First-principles data

Crystal  Space group  Case  Theory  Remark  Result
ScInAl2N4  C2/m  -  mBJ  -  calculated lowest direct band-gap energy E_dir 2.840 eV
BaSrTl2I6  R3  -  mBEEF  -  calculated lowest direct band-gap energy E_dir 4.176 eV
Pb3HgSnS5  R3m  -  HSE06  -  calculated lowest direct band-gap energy E_dir 0.745 eV
Cs3Ag3P2  R-3m  -  HSE06  -  calculated lowest direct band-gap energy E_dir 2.125 eV
hexagonal strontium nickelate  P63/mmc  -  r²SCAN+rVV10  -  calculated lowest direct band-gap energy E_dir 1.833 eV
C4H5N3O5  P-1  -3.6% biaxial strain in the (001) plane, other dimensions held  DSH  -  calculated lowest direct band-gap energy E_dir 5.229 eV
NaCdIrH6  F-43m  -  HISS+SOC  -  calculated lowest direct band-gap energy E_dir 5.478 eV
Ca3AlO4F  I4/mcm  on the lattice of Sr3AlO4F  AK13  -  calculated lowest direct band-gap energy E_dir 5.204 eV
Al3PAsSb  C2221  -  PBEsol  -  calculated lowest direct band-gap energy E_dir 1.130 eV
CuGa3As2Te2  P-4m2  +0.5% biaxial strain in the (110) plane  GW (G₀W₀@r²SCAN)  -  calculated lowest direct band-gap energy E_dir 0.662 eV
Ba3Mg2Cu2P4  P-3m1  on the lattice of Ba3Mg2Cu2As4  LDA  -  calculated lowest direct band-gap energy E_dir 0.497 eV
B2Al5P7  R3m  at 4 GPa  HSE06  -  calculated lowest direct band-gap energy E_dir 2.126 eV
BeZnS2  P-4m2  -  GW (G₀W₀@PBE)  -  calculated lowest direct band-gap energy E_dir 4.412 eV
PbMgSe2  Pmc21  -  HSE06  -  calculated lowest direct band-gap energy E_dir 2.726 eV; median energy of optical transitions 5.411 eV
Ga2AlSb3  Cmc21  -  HSE06  -  calculated lowest direct band-gap energy E_dir 1.008 eV
CB4Cl6O  R3m  at 1 GPa  r²SCAN+D4  -  calculated lowest direct band-gap energy E_dir 4.492 eV
Sc2InAlN4  C2/m  -  LDA  -  calculated lowest direct band-gap energy E_dir 1.737 eV
InSbTe3  P21/m  on the lattice of BiSbTe3  HSE06  doubtful  calculated lowest direct band-gap energy E_dir 0.893 eV
SnGeSSe3  P21/m  +4.5% biaxial strain in the (100) plane, other dimensions held  HSE06+D3  -  calculated lowest direct band-gap energy E_dir 1.246 eV; strain energy per atom 43.18 meV per atom; average in-plane stress (tensile positive) 5.728 GPa
ScBiS3  R3c  +2% biaxial strain in the (0001) plane  LDA  -  calculated lowest direct band-gap energy E_dir 1.612 eV
SiSe2  C2  -  r2SCAN  -  calculated lowest direct band-gap energy E_dir 2.603 eV
Cd4SSeTe2  R3m  -0.5% biaxial strain in the (0001) plane  HSE06  -  calculated lowest direct band-gap energy E_dir 0.891 eV; strain energy per atom 0.388 meV per atom; average in-plane stress (tensile positive) -0.402 GPa
YAlTe3  P21/m  -  SCAN0  -  calculated lowest direct band-gap energy E_dir 2.512 eV
Mo2S2SeTe  -  ultrathin sheet, +0.8% biaxial strain in its plane  LDA  -  calculated lowest direct band-gap energy E_dir 1.420 eV